DFT results

With r²SCAN+U+rVV10, we obtain for a (101)-oriented surface of MnOHCl (Pnma) (Cl termination above Cl and H) a Δz of surface Cl (positive away from the slab center) of -0.18 Å.

Calculations on SbB3O6 (C2) with GW (G0W0@r²SCAN) yield a theoretical Eg of 6.56 eV.

Calculations on ferruccite (NaBF4) (Cmcm) (at 3 GPa) with r²SCAN (remark: without LO-TO splitting) yield a highest-frequency Γ mode without LO–TO splitting of 1123 cm⁻¹.

With r²SCAN, we obtain for ZnIr3Mo2 (P4/mmm) a density of states at the Fermi level with spin-orbit coupling of 0.53 per eV per atom.

With GGA-PBEsol, we obtain for In4TiSc3 (I4/mmm) an elastic stiffness constant C13 of 61.01 GPa, an elastic stiffness constant C33 of 125.7 GPa, an elastic stiffness constant C44 of 68.58 GPa, a Poisson's ratio from the Hill-averaged bulk and shear moduli of 0.241, a polycrystalline longitudinal sound velocity of 4.780 km s⁻¹ and a polycrystalline transverse sound velocity of 2.794 km s⁻¹.

With r²SCAN, we obtain for Ga3Ni2La (P6/mmm) a perceptual lightness L* of 75, a CIELAB a* of 4, a CIE b* of 6 and a CIE 1976 a,b chroma of 7.

With HSE, we obtain for MoCs3O3F3 (R3) a theoretical Eg of 5.67 eV.

With HSE, we obtain for fluorine at the tellurium position (FTe) in ZnMgLa2Te5 (Cmc21) (site 4a at 0 0.29 0.02) (remark: further charges may be stable) a (+/0) donor level above the valence band of 1.34 eV and a (+/0) donor level below the conduction band of 0.04 eV.

Calculations on the carbon-silicon pair (C(i)–Si(C)) in cubic diamond (C) with r²SCAN yield a metastable (0/−) acceptor level above the valence band of 3.38 eV and a metastable (−/2−) double acceptor level above the valence band of 3.28 eV.

Calculations on CrZn4Se5 (Cm) with HSE yield a theoretical Eg^dir of 1.41 eV.

With r²SCAN, we obtain for Ga2Zr4CN (P-3m1) a volume-normalised absorption cross-section of a small spherical particle in water over 400–700 nm of 15 μm²/μm³ and a volume-normalised absorption cross-section of a small spherical particle in water over 700–1350 nm of 5.1 μm²/μm³.

With r²SCAN+rVV10, we obtain for Cmc21 Al4CO4(010) on Pnma LaCrO3(110) a work of separation W_sep of 2.74 J/m2, a shortest interatomic distance across the interface of 1.76 Å and an interface dipole Δ of 1.74 eV.

With r²SCAN, we obtain for V2Ti2C3 (C2/m) a C46 of 3.2 GPa.

Calculations on a (01-12)-oriented surface of Sc2C (P-3m1) with r²SCAN yield an electron work function of 3.13 eV.

With r²SCAN, we obtain for AuCuMnCr (I-4m2) a fractional change in magnetic moment per fractional change in volume of 0.55 and a K of 121 GPa.

With HSE, we obtain for an oxygen interstitial (O(i)) in ZnMg3O4 (P4/mmm) (remark: further charges may be stable) a (0/2−) transition level above the valence band of 3.68 eV and a (0/2−) transition level below the conduction band of 0.84 eV.

With r²SCAN+rVV10, we obtain for the Cd(0001)/Sr-terminated SrSnO3(010) (orthorhombic perovskite type) interface an interface distance d_int of 2.91 Å.

With r²SCAN, we obtain for Na2MgSiO4 (Pc) a C46 of 0.1 GPa.

With r²SCAN+rVV10, we obtain for C9H8O (P21/c) an electron density-of-states effective mass of 6.6 mₑ, an effective density of states for electrons at room temperature of 4.3e+20 per cm³, an energy distance from the lowest conduction band to the next of 0.00 eV, an effective mass of a hole (m*h) of 7.5 mₑ, a hole DOS effective mass of 5.4 mₑ and a VB effective density of states at room temperature of 3.2e+20 per cm³.

Calculations on Mn3Ge (Pmmn) with r²SCAN yield a magnetization M of 0.66 μB per atom. Experiment gives Mn3Ge (D0_22, I4/mmm) a saturation moment per atom of 0.23 μB (298 K, composition Mn3.4Ge).

With r²SCAN, we obtain for TlAgBe2F6 (C2/c) an electron density-of-states effective mass of 1.6 mₑ, an effective density of states for electrons at room temperature of 5.1e+19 per cm³, an energy distance from the lowest conduction band to the next of 0.54 eV, an effective mass of a hole (m*h) of 15 mₑ, a hole DOS effective mass of 14 mₑ and a VB effective density of states at room temperature of 1.3e+21 per cm³.

Calculations on CoNi3Pd2 (P3m1) with GGA-PBEsol yield a frequency of the lowest Γ-point optical mode (negative values denote imaginary frequencies) of 61.34 cm⁻¹.

Calculations on ZnO–GeO2–In2O3 glass (64.6 mol% ZnO, 31.2 mol% GeO2, 4.2 mol% In2O3) with r²SCAN+rVV10 (remark: a learned potential made the glass; this method failed its lab check; its conductivities tend to be low) yield a thermal conductivity at room temperature from Allen-Feldman theory of 0.684 W/m·K and a heat diffusivity at room temperature of 0.272 mm²/s.

With r²SCAN, we obtain for Ni9ScSb2 (P4/mmm) a Sc 3d PDOS at EF (states/eV/Sc atom) of 0.077, a Ni 3d PDOS at EF (states/eV/Ni atom) of 0.39, a Sb 5s PDOS at EF (states/eV/Sb atom) of 0.007 and a Sb 5p PDOS at EF (states/eV/Sb atom) of 0.30.